Computed values

At the r²SCAN, quasi-harmonic to first order, at constant pressure, with the electrons' part, if any level, Zr15WO9N16 (space group R3) shows a Cp(300 K) from r2SCAN of 775 J/(mol K). According to r²SCAN, quasi-harmonic to first order, at constant pressure, with the electrons' part, if any, ScPdZn (space group Cmcm) has a Cp(300 K) from r2SCAN of 73.8 J/(mol K). According to r²SCAN, quasi-harmonic to first order, at constant pressure, with the electrons' part, if any, Sc3TiO6 (space group Ia-3) has a Cp(300 K) from r2SCAN of 193 J/(mol K). According to r²SCAN, quasi-harmonic to first order, at constant pressure, with the electrons' part, if any, LiZr4N5 (space group I4/m) has a Cp(300 K) from r2SCAN of 201 J/(mol K). At the r²SCAN, quasi-harmonic to first order, at constant pressure, with the electrons' part, if any level, Na3N (space group Pnma) shows a Cp(300 K) from r2SCAN of 96.0 J/(mol K). According to r²SCAN, quasi-harmonic to first order, at constant pressure, with the electrons' part, if any, double perovskite Sr2InOsO6 has a Cp(300 K) from r2SCAN of 206 J/(mol K). According to r²SCAN, quasi-harmonic to first order, at constant pressure, with the electrons' part, if any, Ca3V2O8 (space group C2/c) has a Cp(300 K) from r2SCAN of 251 J/(mol K). In the lab, Ca3V2O8 (R3c) shows a heat capacity of 257.03 J/(mol K) (298 K). At the r²SCAN+rVV10, quasi-harmonic to first order, at constant pressure, with the electrons' part, if any level, BaLa2O4 (space group Fd-3m) shows a Cp(300 K) from r2SCAN of 155.4 J/(mol K). According to r²SCAN, quasi-harmonic to first order, at constant pressure, with the electrons' part, if any, RbSrBi (space group Pnma) has a Cp(300 K) from r2SCAN of 75.6 J/(mol K). According to r²SCAN, quasi-harmonic to first order, at constant pressure, with the electrons' part, if any, MnNiAl2 (space group I4/mmm) has a Cp(300 K) from r2SCAN of 93.2 J/(mol K). At the r²SCAN+rVV10, quasi-harmonic to first order, at constant pressure, with the electrons' part, if any level, Ti2Ge (space group P-62m) shows a Cp(300 K) from r2SCAN of 69.6 J/(mol K). According to r²SCAN, quasi-harmonic to first order, at constant pressure, with the electrons' part, if any, HfTi4As3 (space group Pnma) has a Cp(300 K) from r2SCAN of 192.0 J/(mol K).